Formula, Symmetry, Case, Theory, Remark, Calculated E_g [eV], experiment
K2PdI2Br2, Pmm2, -, r²SCAN+rVV10, -, 0.95, -
Li2SiSe3, Cc, -, r2SCAN, -, 3.05, -
Ag3Ru(NH3)6(CN)6·2H2O, P-1, -, HSE06, -, 2.37, -
NbMo2Se6, Cm, "sheet, 1 layer", HSE06+D3(BJ), -, 0.00, -
ZrTi2Ni3Si3, P3m1, +3% (0001) biaxial strain, PBEsol, -, 0.52, -
Cs2RbAg2F7, I4/mmm, -, r2SCAN, -, 0.00, -
Rb2P3, Fmmm, -, r²SCAN+rVV10, -, 0.93, -
Ba12Au6Sn, Im-3, -, r2SCAN, -, 0.00, -
Mo4CuGeC2, P-6m2, fixed Mo4AuGeC2 cell, HSE06, -, 0.00, -
SiSn, Pmma, at 4 GPa, vdW-DF2, -, 0.00, -
Mg2SiO4, Fd-3m, -, mTASK, -, 7.90, "Mg2SiO4 (forsterite, Pnma): band gap = 8.4 eV (single crystal)"
MgTiCl6, R-3, -, HISS, -, 3.78, -
SrZnAsF, P4/nmm, -, DD-RSH-CAM, -, 1.99, -
C6H9ClN2O6P2, P-1, -, HSE06, -, 3.36, -
YTaO4, Cmc21, +3% uniaxial strain along [001], LDA (VWN), -, 3.51, unstrained YTaO4 (phase not stated): optical gap = 5.0 eV (luminescence excitation spectrum)
CoPtW2P4, P-3m1, fixed CoNiW2P4 cell, PBEsol+DMFT, -, 0.00, -
In4AlS6, Cc, -, HSE06, -, 0.00, -
Na2PbF4, Fd-3m, -, r2SCAN, -, 4.61, -
Ba2MgIrO6, Fm-3m, -, HSE06, -, 1.64, -
CmH2Br, R-3m, -, HSE06, -, 2.65, -
HfSTe, P3m1, -, r²SCAN+D3(BJ), doubtful: the gap is so narrow that the bands may be crossed or inverted, 0.08, -
K2PCl5, I4mm, -, LDA, -, 2.60, -
CePt4In, F-43m, +1% biaxial strain in the (001) plane, HSE06, -, 0.00, "unstrained CePt4In (cubic, F-43m): band gap = 0 eV (a metal, no gap)"
Zr2TiTe4, C2/m, -, HSE06, -, 0.00, -
Sn3S3Se2Te, P3m1, +1.6% (0001) biaxial strain, HSE06+D3(BJ), -, 0.00, -
C6H4CdN6O8Pb2, C2/c, -, HSE06, -, 5.09, -
NbMo2RuN4, P3m1, -, HSE06, -, 0.00, -
LuAg3Te3, R-3, -, r²SCAN+rVV10, -, 1.29, -
CuTaVO6, P1, -, r2SCAN, not the ground state, 0.94, -
Cu3In2(PO4)4, P21/c, -, r2SCAN, -, 1.28, -
Ag2CdSiSe3S, Cm, -, HSE06, -, 1.47, -
defect chalcopyrite ZnGa2Se4, -, -, r²SCAN+rVV10, -, 2.06, "band gap = 2.2 eV (defect chalcopyrite, 298 K, approximate)"